DFT results

Within PBEsol, Pb3Sn2S2Te3 in #8 is found to have a volume of the conventional unit cell (Z = 2) of 583.4 Å³.

Within PET-MAD-S 1.6 (machine-learned potential), LaSeBr in #62 is found to have a unit cell volume of 335.5 Å³ and a number of formula units Z of 4.

ordered TiSi0.5Ge1.5 in #13 was studied in LAK, where its cell volume (12 atoms) equals 188.0 Å³.

Within r2SCAN, pyrochlore cadmium pyrotantalate is found to have a volume of the unit cell (88 atoms) of 1122 Å³.

Within PBEsol+D3(BJ), cristobalite-type BPO4 in I-4 is found to have a unit cell volume (12 atoms) of 124.3 Å³ and a volume per atom of 10.36 Å³.

NaAl3(N3)N3 in Pmn21 was studied in r²SCAN+rVV10, where its unit-cell volume (Z = 2) equals 223.0 Å³.

Within r²SCAN+rVV10, MgSi2Se5 in #2 is found to have a cell volume V of 802.9 Å³ and a number of formula units Z of 4.

NbZrPbBaO6 in #99 was studied in SevenNet-0 (machine-learned potential), where its unit cell volume (Z = 1) equals 147.3 Å³.

Within PBEsol+D3(BJ), yttrium oxybromide in #166 is found to have a volume of the unit cell (hexagonal axes, 18 atoms) of 353.8 Å³.

Within HSE06, Mg4ZnSe5 in Cmc21 is found to have a cell volume (40 atoms) of 1029 Å³ and a volume per atom of 25.73 Å³.

Within SG4, rock-salt indium phosphide in #225 is found to have a unit-cell volume of 160.8 Å³, a number of atoms in the cell of 8 and a volume per atom of 20.09 Å³.

Within r2SCAN, the scandium gallium carbide Sc3GaC in #221 is found to have a unit-cell volume (5 atoms) of 89.61 Å³.

Within PET-OMat-S (machine-learned potential), the hafnium titanium molybdenum nitride HfTi2MoN4 in #10 is found to have a cell volume of 164.5 Å³, a number of atoms in the cell of 16 and a volume per atom of 10.28 Å³.

Within optPBE-vdW, Ti2VTa3Ge3 in Amm2 is found to have a unit cell volume (18 atoms) of 293.1 Å³.

Zr2CO in #166 was studied in HSE06, where its unit cell volume (hexagonal axes) equals 149.9 Å³ and its number of atoms in the cell equals 12.

Ge2WO6 in #136 was studied in r²SCAN+U, where its unit-cell volume equals 182.0 Å³ and its number of formula units Z equals 2.

Within r2SCAN, the sodium beryllium tantalum oxide NaBe4TaO7 in #186 is found to have a conventional cell volume of 228.3 Å³ and a number of atoms in the cell of 26.

Within HSE12s, Ta3Mo5 intermetallic in #123 is found to have a unit cell volume (Z = 1) of 129.6 Å³.

Nb2CN in #156 was studied in PBEsol, where its volume of the unit cell equals 53.43 Å³ and its number of formula units Z equals 1.

Within r²SCAN+U, the thallium manganese fluoride TlMnF4 in #15 is found to have a conventional cell volume (Z = 4) of 365.0 Å³.

Al6P3AsSb2 in #156 was studied in PET-OMAD-S (machine-learned potential), where its unit cell volume equals 281.8 Å³ and its number of formula units Z equals 1.

MoCs2BrCl6 in #2 was studied in r²SCAN+U+rVV10, where its volume of the unit cell (Z = 1) equals 316.2 Å³.

the copper silver tin antimonide CuAg2Sn3Sb3 in #146 was studied in r²SCAN+rVV10, where its cell volume (hexagonal axes, 27 atoms) equals 642.1 Å³.

NaLuSi2O4(OH)4 in P1 was studied in r²SCAN+rVV10, where its unit cell volume (Z = 1) equals 145.4 Å³ and its volume per atom equals 9.090 Å³.